Calculated properties

rev-vdW-DF2 gives monoclinic Mo₄S₃Se₂Te₃ in #6 a unit cell volume of 264.5 Å³ and a number of formula units Z of 1.

rVV10 gives trigonal ordered WSe₀.₅Te₁.₅ in #156 a unit cell volume of 151.3 Å³, a number of atoms in the cell of 6 and a volume per atom of 25.22 Å³.

DFT (r2SCAN) predicts that rhombohedral Ca₄ZnTa₃N₈ (calcium zinc tantalum nitride) in #166 has a unit cell volume (hexagonal axes) of 581.3 Å³ and a number of formula units Z of 3.

r²SCANh predicts that tetragonal CuAg₇P₈N₁₆ in #81 has a unit cell volume of 346.2 Å³, a number of atoms in the cell of 32 and a volume per atom of 10.82 Å³.

DFT-PBEsol gives rhombohedral Cs₂GeCl₃I₃ in #160 a unit cell volume (hexagonal axes, Z = 3) of 1003 Å³ and a volume per atom of 37.14 Å³.

HSE06+D3 gives tetragonal BaBeTe₂ (barium beryllium telluride) in #122 a unit cell volume (16 atoms) of 462.6 Å³.

DFT (r2SCAN) gives Co6GeB2 in Immm a unit cell volume (Z = 4) of 346.3 Å³.

hybrid DFT (HSE06) predicts that tetragonal Sn₅SSe₃Te in #107 has a unit cell volume of 565.3 Å³, a number of formula units Z of 2 and a volume per atom of 28.27 Å³.